DFT results

Hf2S3Se [Cm] | r2SCAN+D3(BJ) | volume of the conventional unit cell: 277.7 Å³ | number of atoms in the cell: 12 | volume per atom: 23.14 Å³
Fe5Co2Ni3 [P2/m] | PET-OMat-S (machine-learned potential) | volume of the conventional unit cell (Z = 1): 112.3 Å³
double perovskite strontium yttrium niobate | r2SCAN | volume of the conventional unit cell: 281.8 Å³ | number of formula units Z: 2
HfSn2S6 [P-31m] | r2SCAN+D3(BJ) | volume of the conventional unit cell (Z = 1): 208.3 Å³ | volume per atom: 23.14 Å³
GaAlSe2 [P-6m2] | r2SCAN+D3(BJ) | volume of the conventional unit cell: 197.3 Å³ | number of atoms in the cell: 8 | volume per atom: 24.67 Å³
hcp hafnium metal [P63/mmc] | PET-OMat-S (machine-learned potential) | volume of the conventional unit cell (2 atoms): 44.81 Å³
PoO2 [P42/mmc] | r2SCAN | volume of the conventional unit cell (Z = 2): 94.20 Å³
V3NbNi2 [P4/mmm] | r2SCAN | volume of the conventional unit cell: 78.99 Å³ | number of atoms in the cell: 6 | volume per atom: 13.16 Å³
Cs3Tl2GaO6 [C2/m] | PBEsol | volume of the conventional unit cell (24 atoms): 402.0 Å³
NaAgF2 [R-3m] | r2SCAN | volume of the conventional unit cell (hexagonal axes): 158.9 Å³ | number of atoms in the cell: 12
CsCl-type ZrIr | r2SCAN+rVV10 | volume of the conventional unit cell (2 atoms): 35.40 Å³
Cd3In2GaP3Se3 [Cm] | PET-OMat-S (machine-learned potential) | volume of the conventional unit cell: 645.8 Å³ | number of atoms in the cell: 24